triclinic Nb-Mo-Mn compound Nb3MoMn8 [P1]
functional: r2SCAN
minimum Mn–Mn interatomic distance: 2.34 Å
NN Nb–Mn separation: 2.80 Å
NN Mo–Mn separation: 2.86 Å

tetragonal Mg-Co-Al compound MgCo2Al3 [P4/mmm]
functional: PBEsol
frequency of the lowest Γ-point optical mode (negative values denote imaginary frequencies): 119.0 cm-1